ScGaO3(11-20) slab (space group P63cm)
functional: HSE06, as a correction to r2SCAN
surface electron affinity (EA) from the HSE06 hybrid functional: 2.45 eV
surface HSE06 ionisation potential (IP): 7.44 eV

Cs2Co3F8 (space group C2/m)
functional: r2SCAN+U
n-type DOS effective mass: 18 m_0
effective density of states in the conduction band at 300 K: 1.9e+21 cm^-3
E(next same-spin CB) − E(lowest CB): 0.00 eV
energy distance to the bottom of the conduction band of opposite spin: 0.20 eV
valence-band hole effective mass: 8.8 m_0
density of states effective mass of holes: 4.6 m_0

CrPd4PtP (space group P4/mmm)
functional: r2SCAN meta-GGA
bulk modulus B: 184 GPa

bixbyite In2O3 (space group Ia-3), Zr_In–C_O center
functional: HSE06 hybrid DFT
remark: the host may rearrange around C_O–Zr_In(+5); C_O–Zr_In(+5) may not be converged; the host may rearrange around C_O(+4)
binding energy of the complex for (C_O–Zr_In)••••• from C_O•••• + Zr_In• (positive if bound): -1.68 eV

Pr2SnS5 (space group Pbam)
functional: r2SCAN meta-GGA
remark: 4f levels left out
energy above the ground-state hull: 0.0 meV atom⁻¹
ρ: 5.19 g cm⁻³
formation energy per atom including spin-orbit coupling: -1.683 eV per atom
measured: density 5.382 g/cm³ (orthorhombic, from X-ray cell)

V3CrIr6 (space group P21/m)
functional: r2SCAN meta-GGA
3d-projected local density of states at the Fermi level per eV per vanadium atom: 0.85
3d-projected local density of states at the Fermi level per eV per chromium atom: 0.59
5d-projected local density of states at the Fermi level per eV per iridium atom: 0.41

Pb2FeH6 (space group Fm-3m)
functional: r2SCAN meta-GGA
strong-absorption onset (α = 10 μm⁻¹): 2.671 eV
reflectance at 589 nm: 29.85 %
optical constant n at 589 nm: 3.398
imaginary part of the refractive index at 589 nm: 0.182
optical constant n at 193 nm: 1.457
imaginary part of the refractive index at 193 nm: 2.982

PdIn4 (space group P4/nbm)
functional: r2SCAN-L
density of states N(E) averaged over approximately E_F ± 0.2 eV: 0.385 states/eV per atom

AsTe2 (space group P-3m1)
functional: r2SCAN+rVV10
total DOS at the Fermi energy calculated with SOC: 0.55 per eV per atom

Nb3GaCN (space group P-3m1)
functional: r2SCAN meta-GGA
N(E_F): 0.38 per eV per atom

Ba2Cu3AgSb4 (space group P-4m2)
functional: r2SCAN+rVV10
absorption cross section per unit volume of a small sphere in water from 400 to 700 nm: 12 μm²/μm³
absorption cross section per unit volume of a small sphere in water from 700 to 1350 nm: 11 μm²/μm³

BaIn11Ga (space group C2/m)
functional: r2SCAN meta-GGA
theoretical bandgap energy: 0.0 eV